DFT results

- O1-NiO2: optB88-vdW (remark: doubtful: it relaxed to a cell whose proportions differ from the given one's by over 8%) conventional cell volume 29.78 Å³, number of formula units Z 1
- LiDySiO4 (Pnma): r2SCAN conventional cell volume 333.8 Å³, number of atoms in the cell 28
- bismuth selenide Bi2Se3 (P2_1/m): LDA conventional cell volume 292.7 Å³, number of formula units Z 2
- Ti6Ru6AsP5 (Imm2): r2SCAN conventional cell volume (36 atoms) 500.0 Å³
- CsTaSBr4 (C2): PET-MAD-S 1.6 (machine-learned potential) conventional cell volume (Z = 2) 461.1 Å³
- Au6In3Pb (P-3m1): r²SCAN+rVV10 conventional cell volume (Z = 2) 432.4 Å³, volume per atom 21.62 Å³
- potassium palladium iodide K2PdI4 (P4/mmm): r²SCAN+rVV10 conventional cell volume 283.6 Å³, number of atoms in the cell 7
- antifluorite Rb2Se: LDA conventional cell volume (Z = 4) 472.0 Å³
- TiSnS3Se (Imm2): PET-OMat-S (machine-learned potential) conventional cell volume 561.0 Å³, number of atoms in the cell 24
- intermetallic VMn8 (I4/mmm): PBEsol conventional cell volume 193.0 Å³, number of atoms in the cell 18
- InAlAsSb (Pmm2): PBEsol conventional cell volume 113.6 Å³, number of formula units Z 1
- HfPtS4 (P3m1): PET-OMat-S+D3(BJ) (machine-learned potential) conventional cell volume 120.6 Å³, number of formula units Z 1
- Sr3TeO6 (P2_1/c): r²SCAN+rVV10 conventional cell volume (Z = 2) 294.8 Å³
- BeCd5S4Se2 (Cm): r2SCAN conventional cell volume 586.2 Å³, number of formula units Z 2
- AgInOSe (P3m1): MACE-MPA-0 (machine-learned potential) conventional cell volume 85.54 Å³, number of atoms in the cell 4, volume per atom 21.38 Å³
- AlAsSe3 (C2/m): rVV10 conventional cell volume (Z = 4) 541.9 Å³